DFT results

formula & symmetry & functional & remark & electron effective mass [electron masses] \\
\hline
Sb3AlAs4 & P3m1 & r2SCAN & doubtful: it relaxed to a cell whose proportions differ from the given one's by over 8% & 0.42 \\